Crystal & Space group & System & Method & Remark & Result & lab value \\
\hline
CdSiO3 & R-3 & - & r2SCAN & - & E$_{form}$ -2.21 eV/atom & CdSiO3 (phase not stated): formation enthalpy = -1189 kJ/mol (298 K) \\
CCuFeSc$_{2}$ & #123 & - & r2SCAN & - & density of states at the Fermi energy 0.35 per eV per atom & - \\
IrP2O7 & P-1 & - & HSE06 & - & electronic dielectric constant 3.57; refractive index 1.89; birefringence Δn 0.207; R (below E$_{g}$) 0.095; electronic polarizability α$_{e}$ 13.9 Å³ per formula unit & - \\
B19 WIr & Pmma & - & r2SCAN & - & calculated VBM–CBM gap 0.00 eV & - \\
La2Cu2Ag & Cmmm & - & r2SCAN & - & Re(ε) at 633 nm -9.5; Im(ε) at 633 nm 9.7 & - \\
La$_{2}$S$_{5}$Th & #62 & - & r2SCAN & - & magnitude of the Th quadrupole coupling constant 1029 MHz; highest-frequency Th NQR line 290 MHz & - \\
Ag$_{3}$Br$_{6}$I$_{2}$Np & #12 & - & r2SCAN+U & - & E$_{form}$ -0.85 eV/atom & - \\
BiKS & #166 & - & optB86b-vdW & - & density 4.29 g cm⁻³; DOS at the Fermi level 0.004 per eV per atom & - \\
AgCu$_{3}$Mg$_{4}$ & #123 & - & r2SCAN & - & atomic volume 15.9 A^3/atom & - \\
Sr2Mn(BO3)2 & R-3m & - & r2SCAN+U & - & E$_{form}$ -2.90 eV/atom & - \\
CdHg2Zn2Te5 & R3m & - & PET-MAD-S 1.6 (machine-learned potential) & - & min. optical phonon freq. at Γ (imag. as negative) 19.29 cm⁻¹ & - \\
BaO$_{8}$Se$_{2}$Zn & #148 & - & r2SCAN & - & elastic shear modulus 29.8 GPa; modulus of elasticity 75.6 GPa; Poisson ratio 0.27; density 4.91 g cm⁻³; bulk modulus of elasticity 51.6 GPa; universal anisotropy index A^U 0.79 & - \\
CaGa$_{2}$NiPd & #119 & at 2.5 GPa & MACE-MPA-0 (machine-learned potential) & doubtful: it relaxed to a cell whose proportions differ from the given one's by over 8% & atomic volume 17.8 A^3/atom & - \\
MoNbSe$_{8}$Ta$_{2}$ & #187 & - & r2SCAN+rVV10 & - & lattice parameter a 3.418 Å; lattice parameter c 26.03 Å & - \\
m-hafnium dioxide & - & In-Sr pair (In$_{Hf}$–Sr$_{Hf}$) & HSE06 & the host may rearrange around In_Hf–Sr_Hf(-1) & metastable (-/2-) charge transition level above the VBM 1.70 eV; metastable (-/2-) charge transition level below the CBM 3.99 eV & - \\
Fm-3m Cu(110) on Fddd Sc2S3(001) & - & - & r2SCAN+rVV10 & this method failed a lab check: work of separation & interface separation energy 1.36 J/m^2 & - \\